Computed values

Rh2Be7 (No. 63) by DFT (r2SCAN) => width of hyperbolic range 0.00 eV, mean interband ε2 from 800 to 2500 nm 36